Computed values

NaLaSn2O6 (P4/mmm) was studied in r2SCAN meta-GGA, where its volume of the unit cell (Z = 1) equals 131.8 Å³.
Within r2SCAN meta-GGA, Cd2HgZn3Te6 (P3m1) is found to have a volume of the unit cell (12 atoms) of 382.4 Å³.
Within DFT (PBE), B2 NiGa is found to have a volume of the unit cell of 24.89 Å³, a number of atoms in the cell of 2 and a volume per atom of 12.44 Å³.
LaMnPd6 (Fm-3m) was studied in r2SCAN meta-GGA, where its volume of the unit cell equals 535.7 Å³ and its number of atoms in the cell equals 32.
Within rev-vdW-DF2, Si2Se (P2_1/m) (remark: doubtful: it relaxed to a cell whose proportions differ from the given one's by over 8%) is found to have a volume of the unit cell of 137.1 Å³ and a number of atoms in the cell of 6.
Within DFT (PBE), ScMg3 (Pm-3m) is found to have a volume of the unit cell of 91.77 Å³, a number of formula units Z of 1 and a volume per atom of 22.94 Å³.
COTe (R3m) was studied in rVV10, where its volume of the unit cell (hexagonal axes) equals 236.0 Å³ and its number of formula units Z equals 3.
HP-Bi2O3 (P31c) was studied in PET-OMat-S+D3(BJ) (machine-learned potential), where its volume of the unit cell equals 312.6 Å³ and its number of atoms in the cell equals 20.
HfZrPt2AlBi (I-4) was studied in r2SCAN meta-GGA, where its volume of the unit cell (Z = 4) equals 510.0 Å³.
Within DFT (PBEsol), spinel CdRh2O4 is found to have a volume of the unit cell of 671.5 Å³ and a number of atoms in the cell of 56.
La2Rh3Zn (R-3m) was studied in r2SCAN meta-GGA, where its volume of the unit cell (hexagonal axes, Z = 3) equals 340.6 Å³.
CdMgS2 (P4/mmm) was studied in DFT-LDA, where its volume of the unit cell equals 72.58 Å³ and its number of atoms in the cell equals 4.
Rb2NiTe2 (Immm) was studied in AM05, where its volume of the unit cell (10 atoms) equals 336.3 Å³.
Within MACE-MPA-0 (machine-learned potential), Sr2HfTiO6 (I4/m) is found to have a volume of the unit cell of 261.7 Å³, a number of atoms in the cell of 20 and a volume per atom of 13.08 Å³.
CaGdCuSeS2 (Cmcm) was studied in r2SCAN meta-GGA, where its volume of the unit cell equals 535.0 Å³, its number of formula units Z equals 4 and its volume per atom equals 22.29 Å³.
Ag4OS (P-43m) was studied in PBEsol+D3(BJ), where its volume of the unit cell equals 121.9 Å³ and its number of atoms in the cell equals 6.
Within r²SCAN+U, KLiNi6Sb2O12 (C2/m) is found to have a volume of the unit cell (44 atoms) of 535.9 Å³ and a volume per atom of 12.18 Å³.
KScHf2O6 (Amm2) was studied in r2SCAN meta-GGA, where its volume of the unit cell equals 272.5 Å³ and its number of formula units Z equals 2.
Within PET-OMat-S (machine-learned potential), Ba4CuZn (P4/mmm) is found to have a volume of the unit cell of 251.6 Å³ and a number of atoms in the cell of 6.
Within SevenNet-0 (machine-learned potential), ScTaN2O (Ima2) (remark: doubtful) is found to have a volume of the unit cell of 237.2 Å³ and a number of atoms in the cell of 20.
Within DFT-LDA, K4NaCl5 (C2/m) is found to have a volume of the unit cell of 531.9 Å³ and a number of atoms in the cell of 20.
Within sX-LDA, InGa5P5Sb (P3m1) is found to have a volume of the unit cell (Z = 1) of 265.5 Å³ and a volume per atom of 22.12 Å³.
Within r²SCAN+rVV10, Li3(OH)2I (Pmmn) is found to have a volume of the unit cell of 228.5 Å³ and a number of formula units Z of 2.
Within HSE06 hybrid DFT, K2NaBi (P63/mmc) is found to have a volume of the unit cell of 318.8 Å³ and a number of atoms in the cell of 8.